Computed values

Y₂WCoSi₂C [Cm, monoclinic]; r2SCAN; volume of the conventional unit cell: 231.4 Å³; number of formula units Z: 2
Hf₂ZrSiO₈ [Amm2, orthorhombic]; PBE; unit-cell volume (24 atoms): 270.6 Å³
Ne₂LuInF₆ [Fm3̄m, cubic]; r2SCAN; unit cell volume (Z = 4): 596.0 Å³
NbVInC [P6₃mc, hexagonal]; PBEsol; unit cell volume: 114.0 Å³; number of atoms in the cell: 8
ZrNi₂Si₂ [I4/mmm, tetragonal]; BLYP; unit-cell volume (10 atoms): 145.5 Å³; volume per atom: 14.55 Å³
Zr₂Ni₂In [P4/mbm, tetragonal]; PBEsol; volume of the conventional unit cell: 167.3 Å³; number of atoms in the cell: 10
Na2UTcO6 [P21/c]; r2SCAN; unit cell volume (20 atoms): 249.2 Å³
rock-salt vanadium monoxide; r2SCAN; volume of the conventional unit cell (8 atoms): 72.67 Å³; volume per atom: 9.084 Å³
Sc₆Lu₂CN [Fm3̄m, cubic]; PET-OMat-S (machine-learned potential); cell volume (Z = 4): 813.8 Å³
Nb₃MoCo₂ [Fmm2, orthorhombic]; PBEsol; unit cell volume: 352.5 Å³; number of atoms in the cell: 24
InTaN [Pmc2₁, orthorhombic]; r2SCAN; conventional cell volume (78 atoms): 1268 Å³; volume per atom: 16.26 Å³
TiCuZn₂ [P4/mmm, tetragonal]; r2SCAN; unit cell volume (4 atoms): 55.60 Å³
Y₃CuO₆ [P1̄, triclinic]; PBEsol; unit cell volume: 126.5 Å³; number of atoms in the cell: 10; volume per atom: 12.65 Å³
Zr₂S₃Se [Fmm2, orthorhombic]; HSE06+D3(BJ); unit-cell volume: 429.4 Å³; number of formula units Z: 4
KEuCu₂Te₄ [P4mm, tetragonal]; r2SCAN+rVV10; unit cell volume: 214.5 Å³; number of atoms in the cell: 8; volume per atom: 26.81 Å³
NbSSe [P3̄m1, trigonal]; PBE+D3(BJ); unit cell volume: 119.7 Å³; number of atoms in the cell: 6
La8PdAu2 [C2/m]; r2SCAN; unit cell volume: 679.4 Å³; number of formula units Z: 2
Nd2TeS2 [Pnma]; r2SCAN+rVV10; unit cell volume: 526.0 Å³; number of formula units Z: 4; volume per atom: 26.30 Å³
LiMnSb [P4/nmm, tetragonal]; r2SCAN; cell volume V (Z = 2): 135.3 Å³
CuPt-ordered InGaP₂; MACE-MPA-0 (machine-learned potential); cell volume V (hexagonal axes): 286.6 Å³; number of formula units Z: 3
ZrSn₂S₄Se₂ [P3m1, trigonal]; PET-OMat-S+D3(BJ) (machine-learned potential); volume of the conventional unit cell: 209.1 Å³; number of formula units Z: 1; volume per atom: 23.23 Å³
PrCo₅P₃ [Pnma, orthorhombic]; r2SCAN; cell volume: 453.2 Å³; number of atoms in the cell: 36; volume per atom: 12.59 Å³
CsCl-type VRu; r2SCAN; volume of the unit cell (Z = 1): 26.70 Å³
PbSiAs2 [R3m]; rev-vdW-DF2; volume of the unit cell (hexagonal axes, 12 atoms): 362.1 Å³